1. monoclinic Sc-Pt-Cu-Zn compound Sc4Pt2CuZn (C2/m): DFT-HSE06 near-Fermi-level density of states (DOS, window half-width ≈ 0.4 eV) 0.468 states/eV per atom